DFT results

Task: estimate the r2SCAN + spin-orbit coupling result for Al1 Au4 Mg1 Mn2 in P4/mmm, tetragonal.
Answer: magnetocrystalline anisotropy coefficient -2.75 MJ/m³

Q: What does r2SCAN + spin-orbit coupling give for Au2 Fe1 Pt1 in P4mm, tetragonal?
A: The magnetocrystalline anisotropy coefficient is -2.68 MJ/m³ and the net spin magnetization is 0.66 T.

Task: estimate the r2SCAN + spin-orbit coupling result for FeVO4·H2O in P-1, triclinic.
Answer: magnetocrystalline anisotropy coefficient 0.053 MJ/m³ and E_MCA 0.032 meV per magnetic atom

Task: estimate the r2SCAN + spin-orbit coupling result for As2 Ca1 Cr2 in I4/mmm, tetragonal.
Answer: magnetocrystalline anisotropy coefficient 0.70 MJ/m³ and E_MCA 0.21 meV per magnetic atom

Task: estimate the r2SCAN + spin-orbit coupling result for CrCo2ZnC in P4/mmm.
Answer: magnetocrystalline anisotropy coefficient -1.25 MJ/m³, E_MCA -0.14 meV per magnetic atom and net spin magnetization 0.95 T

Task: estimate the r2SCAN + spin-orbit coupling result for Mn1 O4 Sn1 Zn1 in P4_122, tetragonal.
Answer: magnetocrystalline anisotropy coefficient -0.010 MJ/m³ and E_MCA -0.0054 meV per magnetic atom

Task: estimate the r2SCAN + spin-orbit coupling result for Ac3 Li1 Mn2 O9 in P-3m1, trigonal.
Answer: magnetocrystalline anisotropy coefficient -0.070 MJ/m³ and E_MCA -0.039 meV per magnetic atom

Task: estimate the r2SCAN + spin-orbit coupling result for 1T-VSeS in P3m1.
Answer: magnetocrystalline anisotropy coefficient -0.99 MJ/m³, E_MCA -0.35 meV per magnetic atom and net spin magnetization 0.21 T

Task: estimate the r2SCAN + spin-orbit coupling result for Ga1 V5 in Cmmm, orthorhombic.
Answer: magnetocrystalline anisotropy coefficient 0.037 MJ/m³

Q: What does r2SCAN + spin-orbit coupling give for Fe1 Ga1 P1 Sr1 in P4/nmm, tetragonal?
A: The magnetocrystalline anisotropy coefficient is 0.27 MJ/m³ and the E_MCA is 0.14 meV per magnetic atom.

Task: estimate the r2SCAN + spin-orbit coupling result for C7H8MnO7 in P3221.
Answer: magnetocrystalline anisotropy coefficient -0.035 MJ/m³ and E_MCA -0.055 meV per magnetic atom

Task: estimate the r2SCAN + spin-orbit coupling result for Cu5 Fe1 Pt6 in Immm, orthorhombic.
Answer: magnetocrystalline anisotropy coefficient 1.80 MJ/m³, E_MCA 1.8 meV per magnetic atom, magnetocrystalline anisotropy field μ₀H_A 13 T, magnetic hardness parameter κ 4.42, upper limit of the energy product 23 kJ/m³ and net spin magnetization 0.34 T

Q: What does r2SCAN + spin-orbit coupling give for Fe3 Pt4 Zn1 in Pmmm, orthorhombic?
A: The magnetocrystalline anisotropy coefficient is 0.95 MJ/m³ and the E_MCA is 0.22 meV per magnetic atom.

Q: What does r2SCAN + spin-orbit coupling give for Ge2 Mn2 Y1 in I4/mmm, tetragonal?
A: The magnetocrystalline anisotropy coefficient is 0.60 MJ/m³ and the E_MCA is 0.17 meV per magnetic atom.

Q: What does r2SCAN + spin-orbit coupling give for Co1 Ir2 in P-3m1, trigonal?
A: The magnetocrystalline anisotropy coefficient is 7.00 MJ/m³ and the E_MCA is 1.7 meV per magnetic atom.

Task: estimate the r2SCAN + spin-orbit coupling result for Cs2AgCrI6 in Fm-3m.
Answer: magnetocrystalline anisotropy coefficient -0.28 MJ/m³ and E_MCA -0.67 meV per magnetic atom

Task: estimate the r2SCAN + spin-orbit coupling result for Ge1 Ir2 Ni8 in C2/m, monoclinic.
Answer: magnetocrystalline anisotropy coefficient 1.02 MJ/m³, E_MCA 0.080 meV per magnetic atom, magnetocrystalline anisotropy field μ₀H_A 6.1 T, magnetic hardness parameter κ 2.68, upper limit of the energy product 35 kJ/m³ and net spin magnetization 0.42 T

Task: estimate the r2SCAN + spin-orbit coupling result for Ni3 Pd4 in C2/m, monoclinic.
Answer: magnetocrystalline anisotropy coefficient 0.18 MJ/m³, E_MCA 0.035 meV per magnetic atom, magnetocrystalline anisotropy field μ₀H_A 0.94 T, magnetic hardness parameter κ 0.99, upper limit of the energy product 47 kJ/m³ and net spin magnetization 0.48 T

Task: estimate the r2SCAN + spin-orbit coupling result for As2 Co2 Sr1 in I4/mmm, tetragonal.
Answer: magnetocrystalline anisotropy coefficient 0.99 MJ/m³ and E_MCA 0.28 meV per magnetic atom

Q: What does r2SCAN + spin-orbit coupling give for MnRh3Ga4 in P4/mmm?
A: The magnetocrystalline anisotropy coefficient is 0.91 MJ/m³, the E_MCA is 0.62 meV per magnetic atom, the magnetocrystalline anisotropy field μ₀H_A is 7.8 T, the magnetic hardness parameter κ is 3.64, the upper limit of the energy product is 17 kJ/m³ and the net spin magnetization is 0.29 T.

Q: What does r2SCAN + spin-orbit coupling give for Al8 Mn4 Th1 in I4/mmm, tetragonal?
A: The magnetocrystalline anisotropy coefficient is -2.76 MJ/m³ and the E_MCA is -0.90 meV per magnetic atom.

Task: estimate the r2SCAN + spin-orbit coupling result for Cu1 In1 Mn1 Te3 in Cm, monoclinic.
Answer: magnetocrystalline anisotropy coefficient 0.14 MJ/m³ and E_MCA 0.16 meV per magnetic atom

Task: estimate the r2SCAN + spin-orbit coupling result for Cu1 Fe6 Pd12 in R-3, rhombohedral.
Answer: magnetocrystalline anisotropy coefficient -0.19 MJ/m³, E_MCA -0.054 meV per magnetic atom and net spin magnetization 1.01 T

Task: estimate the r2SCAN + spin-orbit coupling result for YMn4B in P6/mmm.
Answer: magnetocrystalline anisotropy coefficient -2.12 MJ/m³, E_MCA -0.29 meV per magnetic atom and net spin magnetization 0.64 T